Formula & Space group & System & Functional & Remark & Result \\
\hline
Ni3CoSi4 & Pm & double counting: fixed, bands: r2scan, kelvin: 600 & r²SCAN+DMFT at 600 K with a fixed double counting, paramagnetic & - & paramagnet's gap by DMFT 0.0 eV; mass enhancement by DMFT 1.15; electronic heat capacity coefficient γ by DMFT, per formula unit 5.0 mJ/(mol K²); paramagnet's largest lasting local moment along one axis by DMFT 0.07 μB; largest instantaneous local moment along one axis by DMFT 1.28 μB \\
MgSiO3 & Pbca & hole carriers & r²SCAN + spin-orbit coupling & The holes are so heavy that they may hop rather than move in bands, which the calculation assumes & Seebeck coefficient at 300 K (doping 1e+18 per cm³) 727 μV/K; Seebeck coefficient at 300 K (doping 1e+19 per cm³) 529 μV/K; Seebeck coefficient at 300 K (doping 1e+20 per cm³) 331 μV/K; Seebeck coefficient at 300 K (doping 1e+21 per cm³) 135 μV/K \\
C20H10BF2N3S4 & P-1 & vacancy on the N sublattice, Wyck. 2i, x/a = 0.26, y/b = 0.86, z/c = 0.28 & HSE06 & - & transition level above valence band (0/-1) 1.02 eV; transition level below conduction band (0/-1) 1.37 eV \\
Co6CaAs4 & P-6m2 & - & r²SCAN & - & largest spin moment within a sphere 1.08 μB \\
Tl2NiNaF6 & I4/mmm & - & PBEsol+DMFT & - & largest lasting moment of a d shell in the paramagnet 1.833 μB; largest instantaneous moment of a d shell 1.874 μB \\
InHg2AgSe4 & Cm & - & HSE06 & - & calculated least direct gap 0.23 eV; calculated band gap with spin-orbit coupling 0.20 eV; calculated least direct gap with spin-orbit coupling 0.20 eV \\
amorphous Hf22.2Al14.3Sr5.5O31.3N26.7 & - & - & r²SCAN+rVV10 & a learned potential made the glass & Cahill-Pohl minimum thermal conductivity at 300 K 0.94 W/(m K); Cahill-Pohl minimum thermal conductivity at high temperature 1.0 W/(m K); longitudinal speed of sound 5.12 km/s; transverse speed of sound 2.74 km/s \\
BaAlBO3F2 & P-62c & vacancy on the Ba sublattice & r²SCAN with HSE06 band edges & - & unpaired electrons (charge -1) 1; unpaired electrons (charge -2) 0.00 \\